Fe2VO3(PO4) (space group Cm) / r2SCAN+U / average Bader volume of Fe 10.2 Å^3 / average Bader volume of V 7.0 Å^3 / average Bader volume of P 2.7 Å^3 / average Bader volume of O 13.9 Å^3
NaAgCuF6 (space group P42nm) / r2SCAN / conduction-band effective mass 1.80 m_0
GaInSeS (space group P3m1) / HSE06+D3 / calculated band gap Eg 1.67 eV
Mg2HfZn6 (space group P6/mmm) / r2SCAN / E_form -0.14 eV atom⁻¹
Sr7Au3 (space group P63mc) / r2SCAN / Au 5d PDOS per atom integrated over occupied states 9.9 / centre of gravity of the occupied Au 5d states with respect to the Fermi energy -4.74 eV
CoAg (space group P3m1) / r2SCAN / net magnetization 0.94 μB/atom
indium monofluoride (space group P4/nmm), (101) face, F-terminated, with In beneath / r2SCAN+rVV10 / scalar surface stress ½ Tr f (positive if tensile) 0.0 N/m
hafnon (hafnium orthosilicate), phosphorus–vacancy defect pair (P_Si–V_Hf) / HSE06 (remark: P_Si–v_Hf(-5) may not be converged; P_Si–v_Hf can rearrange into a lower defect; some electrons of P_Si(-5) may be the host's own; P_Si(-5) may not be converged; v_Hf(-4) may not be converged) / binding energy of the complex (isolated defects minus complex) for n-type limit, EF = Ec -2.13 eV
AgCu2MgO2(SeO4)2 (space group P1) / r2SCAN+U / average partial charge on silver by Bader partitioning 0.76 e / average partial charge on copper by Bader partitioning 1.31 e / average partial charge on magnesium by Bader partitioning 1.77 e / average partial charge on selenium by Bader partitioning 2.95 e / average partial charge on oxygen by Bader partitioning -1.10 e
TiSi5C6 (space group P3m1) / r2SCAN / harmonic average of the effective mass of holes over crystal directions 0.841 m_0 / Hill-averaged shear modulus GH 123.6 GPa / VRH Young's modulus 310.8 GPa / elastic modulus C11 458.8 GPa / elastic modulus C12 106.5 GPa
Na2BeSiO4 (space group P21/c), interstitial hydrogen atom / HSE06 / (1+/1-) thermodynamic transition level above the valence band edge 4.72 eV / (1+/1-) thermodynamic transition level below the conduction band edge 1.80 eV
GaIF (space group P-1) / r2SCAN+rVV10 / splitting of the top two valence bands 0.16 eV
Pd3HgPbSe2 (space group R-3m) / r2SCAN / bulk elastic modulus 62 GPa
SZO (space group Pnma), oxygen self-interstitial, in the growth that favours it most / r2SCAN with HSE06 band edges / formation energy at the VBM for charge state +1 1.20 eV / formation energy at the VBM for charge state 0 2.00 eV / formation energy at the VBM for charge state -1 4.81 eV / formation energy at the VBM for charge state -2 7.41 eV
Sc2Zr2O7 (space group C2/m), (110) face, O-terminated, with O and Sc beneath / r2SCAN / γ_surf 1.21 J/m2
TaS2Br2 (space group P-1) / r2SCAN+rVV10 / volume per atom 24.4 Å^3/atom
CaNiSiN (space group P4/nmm) / r2SCAN / Ca 3d partial density of states at the Fermi level per eV per Ca atom 0.11 / Ni 3d partial density of states at the Fermi level per eV per Ni atom 0.26 / Si 3p partial density of states at the Fermi level per eV per Si atom 0.26 / N 2p partial density of states at the Fermi level per eV per N atom 0.16
Ti2PdCu (space group P4/mmm) / r2SCAN (remark: metallic, and in good metals electrons carry most of the heat) / B/G ratio 2.72 / vl 5.41 km/s / shear wave velocity 2.69 km/s / mean sound velocity vm 3.02 km/s / θD 366 K / minimum lattice thermal conductivity 1.0 W m⁻¹ K⁻¹
SrTi2Ir3 (space group P4/mmm), on the lattice of LaTi2Ir3 / r2SCAN / min. optical phonon freq. at Γ (imag. as negative) 63.91 1/cm
CGT (space group R-3) / r2SCAN+rVV10 shifted to the HSE06 gap / zero-frequency electronic refractive index 3.53 / ε∞ 12.5 / refractive index at 589 nm 4.17 / static electronic birefringence 0.531 / birefringence at a wavelength of 589 nm 0.844 / direct absorption onset at α = 1 μm⁻¹ 1.35 eV
amorphous Zr0.53Sr0.47O1.17N0.24 / r2SCAN+rVV10 (remark: a learned potential made the glass) / amorphous limit of thermal conductivity (Cahill–Pohl) at 300 K 0.79 W m⁻¹ K⁻¹ / glass-limit thermal conductivity from Cahill's formula for T ≫ ΘD 0.86 W m⁻¹ K⁻¹ / longitudinal sound speed cL 4.83 km/s / transverse sound velocity 2.50 km/s
Tl4Si5O12 (space group C2/c) / r2SCAN / r2SCAN band gap before spin-orbit correction 3.58 eV
Fe4Pt (space group I4/m), (101) face, Fe-terminated, with Fe and Pt beneath / r2SCAN / scalar surface stress ½ Tr f (positive if tensile) 3.7 N/m
Zr3Cu2 (space group I4/mmm) / r2SCAN / D(EF) 0.72 per eV per atom
Rb2Pt3S4 (space group Fmmm), (001) face, Rb-terminated, with 2 S beneath / r2SCAN+rVV10 / calculated surface bandgap Eg 1.55 eV
Y3Pd2Si3 (space group Cmcm), CB electrons / HSE06 + spin-orbit coupling / absolute Seebeck coefficient S(T = 600 K) at doping level N = 1e+18 cm⁻³ 6 uV/K / absolute Seebeck coefficient S(T = 600 K) at doping level N = 1e+19 cm⁻³ 6 uV/K / absolute Seebeck coefficient S(T = 600 K) at doping level N = 1e+20 cm⁻³ 6 uV/K / absolute Seebeck coefficient S(T = 600 K) at doping level N = 1e+21 cm⁻³ 6 uV/K
EuMoF6 (space group R-3) / r2SCAN+U / average partial charge on europium by Bader partitioning 2.22 e / average partial charge on molybdenum by Bader partitioning 2.32 e / average partial charge on fluorine by Bader partitioning -0.76 e
ordered Cd0.5Zn0.5S (space group P-4m2), sulfur-on-cadmium antisite / r2SCAN with HSE06 band edges (remark: further charges may be stable) / number of unpaired electrons in the +2 charge state 0.00 / number of unpaired electrons in the +1 charge state 1 / number of unpaired electrons in the 0 charge state 0.00 / number of unpaired electrons in the -2 charge state 0.00
Ca2SrTi2O7 (space group I4/mmm), on the lattice of Ca2SrHf2O7 / HSE06+BSE / binding energy Eb of the lowest-energy direct exciton 0.473 eV / first bright exciton energy EX 3.013 eV / index of refraction at 589 nm (excitons included) 2.341
SrRu2Zn2B (space group P4/mmm) / r2SCAN / Js 0.067 T / DOS spin polarization at EF -33 %
Ag2ZnGeSe4 (space group I-4), electrons / HSE06 + spin-orbit coupling / absolute Seebeck coefficient S(T = 600 K) at doping level N = 1e+18 cm⁻³ -321 uV/K / absolute Seebeck coefficient S(T = 600 K) at doping level N = 1e+19 cm⁻³ -145 uV/K / absolute Seebeck coefficient S(T = 600 K) at doping level N = 1e+20 cm⁻³ -47 uV/K
matlockite-type BaFCl (space group P4/nmm), +2.4% shear strain between [001] and [110] / r2SCAN / energy relative to the unstrained structure 0.890 meV atom⁻¹ / shear stress τ 0.508 GPa